DFT results

monoclinic sodium lithium bromide (Na5LiBr6) (C2/m) | r2SCAN+rVV10 shifted to the HSE06 gap | direct optical absorption onset E_onset at 1 μm⁻¹ 5.58 eV | calculated absorption threshold measured from the band-gap energy 0.02 eV | direct optical absorption onset E_onset at 10 μm⁻¹ 6.31 eV | α_dir(589 nm) 0.00 per μm | maximum theoretical PV efficiency for a 0.5-micrometer-thick absorber (direct absorption only) 0.0 %
Mo2AlRh (Cmmm) | DFT (LDA) | volume per atom 14.3 A^3/atom
tetragonal ytterbium europium bismuth oxide (Yb2Eu2Bi2O) (I4/mmm) | DFT-PBEsol (remark: doubtful: the average over energy may be far from the value at the Fermi level itself, and can even change the other way) | near-Fermi-level density of states (DOS, window half-width ≈ 0.2 eV) 1.105 states/eV per atom
orthorhombic lead dysprosium copper selenide (PbDyCuSe3) (Pnma) | DFT-r2SCAN | mean net atomic charge of Pb from Bader analysis 1.07 e | mean net atomic charge of Dy from Bader analysis 1.86 e | mean net atomic charge of Cu from Bader analysis 0.30 e | mean net atomic charge of Se from Bader analysis -1.07 e
La2Cu3Ga (Pmm2) | DFT-r2SCAN | optical absorption per unit volume of a small spherical particle in water between 400 and 700 nm 26 μm²/μm³ | optical absorption per unit volume of a small spherical particle in water between 700 and 1350 nm 4.4 μm²/μm³
orthorhombic Y-Ga compound Y2Ga3 (Cmcm) | DFT-r2SCAN | ΔE_hull 0.0 meV per atom | E_coh per atom 4.12 eV/atom | mass density 5.81 g/cm3
Immm Nb3B4(011) on P-3m1 SrZn2As2(0001) | r2SCAN+rVV10 | closest atomic contact across the interface 2.57 Å | interface dipole barrier 0.14 eV
tetragonal Co-Ru-Ni-Ga compound CoRuNiGa3 (I4/mmm) | DFT-PBEsol | volume per atom 12.3 A^3/atom
tetragonal magnesium zinc oxide (MgZn4O5) (I4/mmm), (100) plane strained biaxially by +1.5% | DFT-r2SCAN | average lattice thermal conductivity at 300 K 8.508 W m⁻¹ K⁻¹ | phonon thermal conductivity perpendicular to the c-axis at 300 K 9.211 W m⁻¹ K⁻¹ | mean κ_lat of the monoisotopic crystal at T = 300 K 8.598 W m⁻¹ K⁻¹
trigonal rubidium magnesium scandium chloride (RbMgScCl6) (P-31c), calculated at 300 K | r2SCAN+rVV10 | median speed of heat-carrying phonons along the lowest-κ direction 1.1 km s⁻¹ | median τph (heat carriers, lowest-κ direction) 3.5 ps
monoclinic Bi1 Cs1 Ge1 Te3 (P21/m) | r2SCAN+rVV10 | hole eff. mass (b direction) 0.25 m_0 | m*h (∥ [101]) 0.68 m_0 | effective hole mass 16° away from the [10−1] direction 11 m_0
tetragonal Ca-Ni-Ga compound CaNiGa6 (100) surface (P4/mmm), terminated by CaNiGa2 over 4 Ga | DFT-r2SCAN | WF 3.82 eV
La5RuGa2 (Pbam) | DFT-r2SCAN | mean net atomic charge of La from Bader analysis 1.07 e | mean net atomic charge of Ru from Bader analysis -1.95 e | mean net atomic charge of Ga from Bader analysis -1.69 e
orthorhombic calcium palladium zinc silicide (CaPdZn2Si) (Imm2) | DFT-r2SCAN | unscreened Drude plasma frequency ħω_p 5.71 eV | minimum Drude plasma frequency over polarization directions 5.13 eV | lowest-energy plasmon 13.57 eV | Q_LSP (−ε′/ε″) at 633 nm 0.73 | total solar absorptance of an opaque surface 34 % | visible light transmission (VLT) through a 10 nm film 35 %
WMoO4 (P-1) | DFT-r2SCAN | modulus of rigidity 127 GPa | Young's modulus 327 GPa
tetragonal Ge1 Ru8 Si7 (P4/mmm), neutral Ge on the Si site (GeSi) (site 1 of 5), 32-site supercell | MGGAC | near-Fermi-level density of states (DOS, window half-width ≈ 0.4 eV) 0.156 states/eV per atom
monoclinic Ge1 N1 (P21/m) | DFT-r2SCAN | volume per atom 13.6 A^3/atom
amorphous Si52Ca29P11B8 oxide | r2SCAN+rVV10 (remark: a learned potential made the glass) | ρ 2.57 g/cm3
monoclinic Mg-Pd-Ga compound Mg7Pd2Ga2 (C2/m) | DFT-r2SCAN | n(Pd 4d) per atom summed over filled states 9.6 | Pd 4d-band center vs. EF (occupied states) -3.51 eV | n(Ga 4s) per atom summed over filled states 1.6 | Ga 4s-band center vs. EF (occupied states) -6.29 eV | n(Ga 4p) per atom summed over filled states 3.2 | Ga 4p-band center vs. EF (occupied states) -2.74 eV
SnV3Cl8 (R-3m) | DFT-HSE06 | calculated bandgap 3.38 eV
tetragonal As32 Be1 Ga16 Mg7 Si8 (I-42m) | r2SCANh | magnetic moment per atom 0.00 μB per atom
orthorhombic Ba-Mg-Pd compound Ba6MgPd (Amm2) | DFT-r2SCAN | abs(CQ) for Pd 135 MHz | highest zero-field quadrupole resonance frequency of the Pd nuclei 40.3 MHz
trigonal Ge3 Pb4 Si1 (P3m1), (10-10) plane strained biaxially by -0.75% | AM05 | near-Fermi-level density of states (DOS, window half-width ≈ 0.2 eV) 0.161 states/eV per atom | strain-induced change in total energy 1.033 meV per atom | average in-plane stress (tensile positive) -0.626 GPa
monoclinic radium technetium oxide (Ra3TcO6) (C2/m) | DFT-r2SCAN | enthalpy of formation -2.38 eV/atom